Within PBEsol, LiMg3Pb2 (Pn-3m) is found to have a phonon-limited resistivity at 300 K along the best direction, with spin-orbit coupling of 49.06 μΩ cm, a ratio of the highest to the lowest resistivity by direction, with spin-orbit coupling of 1.00, a phonon-limited resistivity at 77 K by Ziman's formula, with spin-orbit coupling of 8.56 μΩ cm, a rise of the phonon-limited resistivity with temperature at 300 K, with spin-orbit coupling of 0.360 % per K, a Drude lifetime of the electrons at 300 K, with spin-orbit coupling of 12.1 fs and a plasma energy in PBEsol, with spin-orbit coupling of 2.87 eV.